{"formula": "Hf3Zr3NiSn2", "sg": "P-62m, No. 189", "xc": "DFT-r2SCAN", "absolute value of the nuclear quadrupole coupling constant of zirconium [MHz]": 26.1, "highest ν_NQR(Zr) [MHz]": 7.47, "electric field gradient V_zz at Ni [×10²¹ V/m²]": 8.20, "asymmetry parameter of the electric field gradient at Ni": 0.00, "absolute value of the nuclear quadrupole coupling constant of nickel [MHz]": 32.1, "highest ν_NQR(Ni) [MHz]": 16.1}